Calculated properties

Crystal; Symmetry; System; Method; Surface energy [J/m2]
Sn2InAgBa; #107; (213) surface plane; r²SCAN; 0.61
CsAlS2; C2/c; (130) surface; r²SCAN; 0.20